When half-Heusler ErNiSb [F-43m] is calculated with r2SCAN (remark: signs depend on the cell's orientation), the electronic contribution to the electro-optic coefficient r41 is 2.94 pm/V. When electrons in Sr2Ca2Bi2S [I4/mmm] is calculated with r2SCAN + SOC (remark: The undoped crystal's own electrons and holes change the coefficient by 10 μV/K or more up to 10¹⁸ per cm³ at 900 K, and the second set's often at heavier doping and lower temperature too. Those values hang on the gap, and on giving electrons and holes the same relaxation time. r2SCAN usually makes a gap too narrow), the peak τ-scaled power factor σS²/τ at 300 K is 5.7 ×10¹⁰ W/(m K² s), the peak τ-scaled power factor σS²/τ at 600 K is 18 ×10¹⁰ W/(m K² s) and the peak τ-scaled power factor σS²/τ at 900 K is 33 ×10¹⁰ W/(m K² s). We ran r2SCAN+rVV10 with HSE06 band edges on a Se_Cd center in tetragonal CdZn3Se4 [P-4m2] (in the growth that favours it most) and found that its midgap formation energy is 1.40 eV. We ran r2SCAN+rVV10, against HSE06's band edges on a F_i center in tetragonal MgHg2CdTe4 [I-42m] and found that its donor CTL below the CB minimum is 0.88 eV, its acceptor CTL w.r.t. VBM is 0.23 eV and its depth of the defect's deepest level from the nearer band edge is 0.23 eV. We ran r2SCAN on the (111) face of monoclinic InF2 [C2/c] (terminated by F over F and F, from the bulk band edges) and found that its surface electron affinity is 4.21 eV. We ran r2SCAN on NbV2Ru3 [Pmma] and found that its V/N is 14.3 Å3/atom. We ran HSE06+D3(BJ) on a two-dimensional (2D) nanosheet of monoclinic ZrSn4S10 [C2/m] (1 layer) and found that its surface electron affinity is 5.46 eV. We ran r2SCAN on K2Sn2Si2O7 [P-3m1] (at 300 K) and found that its intragranular κ_lat along the a axis (grain size 100 nm) is 3.5 W/(m·K), its b-axis lattice thermal conductivity of a single 100 nm grain is 3.5 W/(m·K) and its κL along c in a single 100 nm grain is 1.6 W/(m·K). We ran HSE06 on Na10CaSn12 [I-43m] and found that its theoretical lowest direct bandgap is 1.03 eV, its theoretical Eg^SOC is 1.02 eV and its theoretical lowest direct bandgap including spin-orbit interaction is 1.03 eV. We ran r2SCAN+rVV10 on C22H36N2O8S2 [P-1] and found that its per-atom electron population of the occupied C(2p) states is 2.9, its DOS-weighted average of E − E_VBM over occupied C 2p states is -4.66 eV, its per-atom electron population of the occupied H(1s) states is 0.6, its DOS-weighted average of E − E_VBM over occupied H 1s states is -5.32 eV, its per-atom electron population of the occupied O(2p) states is 4.8 and its DOS-weighted average of E − E_VBM over occupied O 2p states is -3.26 eV. When monoclinic K3GdP2S8 [P21] is calculated with r2SCAN+rVV10, the net magnetic moment μ is 0.50 μ_B/atom. We ran r2SCAN on hexagonal Ti4C2AsTe [P-6m2] and found that its interband imaginary permittivity ε″ at 3 eV is 13 and its interband imaginary permittivity ε″ at 5 eV is 12.